strontium stannate [No. 63] was studied in r²SCAN, where its formation energy relative to the convex hull equals 68 meV/atom, its cohesive energy equals 5.13 eV per atom, its crystallographic density D_x equals 6.38 g/cm³ and its formation energy per atom including spin-orbit coupling equals -2.409 eV per atom. In experiments on SrSnO3 (perovskite, Pnma), the density is 6.434 g/cm³ (from unit-cell volume).
Within r2SCAN shifted to the HSE06 gap, CaGeF [No. 166] is found to have a calculated absorption onset energy minus bandgap of 0.35 eV, a direct absorption edge (α = 10 μm⁻¹) of 2.34 eV, a linear absorption coefficient (direct transitions, 589 nm) of 0.54 per μm and a photovoltaic efficiency limit of a 0.5 μm film from direct optical transitions of 16.4 %.
Within r²SCAN, the (010) surface plane of La6NO5 [No. 12] (16.3 Å film) is found to have a WF of 2.82 eV.
Within r²SCAN, MgTa2Co2 [No. 127] is found to have a real part of the dielectric function at 633 nm of 6.6 and an absorptive part ε_2 of the complex permittivity for 633 nm light of 25.